DFT results

LDA predicts that Fe3Cu [I4/mmm] (remark: another spin order may be lower) has a net moment per formula unit of 7.35 μB. GGA-PBE predicts that NbV4Pd4P4 [I4/m] has a net moment per formula unit of 0.00 μB. r²SCAN predicts that L12 CoNi3 [Pm-3m] has a net moment per formula unit of 4.14 μB. HSE predicts that argutite (GeO2) has a net moment per formula unit of 0.00 μB.